Calculations on cubic Sc2NiCu (space group No. 225) with r²SCAN (remark: metallic, and in good metals electrons carry most of the heat) yield an electronic thermal conductivity LσT at room temperature (Wiedemann–Franz) of 45 W/m·K, a B/G ratio of 2.47, a speed of sound (longitudinal) of 5.49 km s⁻¹, a shear sound velocity of 2.81 km s⁻¹, a Debye sound velocity vD of 3.15 km s⁻¹, a Debye temperature θD of 371 K and a minimum lattice thermal conductivity of 0.97 W/m·K.

Calculations on Y3Mg3RhPtCu (space group P-6) with r²SCAN yield a ρ × λ (worst axis) of 31.6 ×10⁻¹⁶ Ω m².

Calculations on cubic Rb4U3NbO12 (space group No. 229) with HSE yield a max. abs. magnetic moment per U atom (within atomic spheres) of 0.89 μ_B.

With GGA-PBEsol, we obtain for Sb_Ge in tetragonal YRu2Ge2 (space group No. 139) (1 in 10) a substitution energy of 0.65 eV.

Calculations on Ni_Pt (9-fold site) in hexagonal HfPtAl (space group No. 190) (1 in 12) with GGA-PBEsol yield a substitution energy of 1.12 eV.

Calculations on a random solid solution of Sr2V0.25Mn0.75O4 (space group No. 139) with r2SCAN+U yield a mixing enthalpy ΔH_mix of -5.5 meV/atom, a solid-solution interaction parameter W of -0.206 eV per shared site, a theoretical density of 5.31 g/cm^3 and an excess volume relative to Vegard's law of 1.2 %.

Calculations on the rhombohedral Te (02-21) surface (space group No. 148) (Te termination above Te, from the bulk band edges) with HSE yield a surface ionization potential of 5.19 eV. In experiments on Te (P3121), the surface ionisation energy is 4.9 eV (photoemission threshold).

With r²SCAN, we obtain for NbCo2B2 (space group I4/mmm) a formation enthalpy of -0.48 eV per atom.

With HSE, we obtain for rhombohedral LaPdAuAg (space group No. 160) a V/N of 22.5 Å^3/atom.

Calculations on Va_V in monoclinic V2O3(SeO3)2 (space group No. 14) (site 4e at 0.39 0.13 0.63) with r2SCAN+rVV10 with HSE06 band edges yield a zero-phonon energy for electron capture at a centre of charge +2 of 1.85 eV and a classical barrier for nonradiative electron capture in the +2 charge state of 0.02 eV.

Calculations on VPt in contact with AlAs (001) with r²SCAN yield a specific interfacial energy of 0.80 J m⁻².

Calculations on orthorhombic RbMgScF6 (space group No. 74) with HSE yield a calculated band gap of 8.30 eV.

Calculations on orthorhombic YNb2N4 (space group No. 63) with r²SCAN yield an absorptive part ε2 of the interband dielectric function averaged from 800 to 2500 nm of 4.7.

Calculations on C18H12Cl4 (space group P21/c) with r2SCAN+rVV10 yield an electron effective mass of 4.30 m0.

Calculations on monoclinic Ca2ZrMoO6 (space group No. 14) with r2SCAN+U yield a mean on-site interatomic force constant (IFC) for Ca of 115 N/m, a mean on-site interatomic force constant (IFC) for Zr of 362 N/m, a mean on-site interatomic force constant (IFC) for Mo of 435 N/m and a mean on-site interatomic force constant (IFC) for O of 182 N/m.

Calculations on orthorhombic MgTiZn4 (space group No. 47) with r²SCAN yield a Ti 3d electron count per atom (filled states) of 3.3, a Ti 3d-band center vs. EF (occupied states) of -1.56 eV, a Zn 3d electron count per atom (filled states) of 10 and a Zn 3d-band center vs. EF (occupied states) of -7.71 eV.

Calculations on NiCo5Te8 (space group F-43m) with r²SCAN yield a DOS at EF of 0.38 per eV per atom.

With HSE, we obtain for monoclinic Tl3U2VS6 (space group No. 12) a calculated band gap of 0.47 eV.

Calculations on Va_Se^{0} (site 4 of 7) in triclinic Zr2Sn3S3Se7 (space group No. 1) (30-atom cell, from the pure elements) with SevenNet-l3i5+D3(BJ) (machine-learned potential) yield an energy of formation of 1.26 eV.

Calculations on Fr2PuBr6 (space group Fm-3m) with r2SCAN+U yield a formation enthalpy of -1.87 eV per atom.

Calculations on the orthorhombic Ca3Zn2S5 (001) surface (space group No. 62) with r²SCAN yield a surface energy γ of 1.10 J m⁻².

Calculations on triclinic CsSrTiI6 (space group No. 1) with r2SCAN+U+rVV10 shifted to the HSE06 gap yield a refractive index at 589 nm in a direction 23° from the a axis of 2.12, a refractive index at 589 nm for light polarized at 58° to b of 2.16 and a refractive index at 589 nm for light polarized at 33° to b of 2.20.

With r²SCAN, we obtain for monoclinic NaFeB2O6 (space group No. 15) a total magnetic moment per atom of 0.00 μB per atom.

Calculations on C8H4BrN2OTl (space group P21/c) with r2SCAN+rVV10 yield an electron DOS effective mass of 6.4 m0, a NC (300 K) of 4e+20 per cm³, an energy of the next conduction band above the lowest one of 0.00 eV, an effective mass of a hole (m*h) of 30 m0, a valence band DOS mass of 13 m0 and a valence band effective density of states Nv at room temperature of 1.2e+21 per cm³.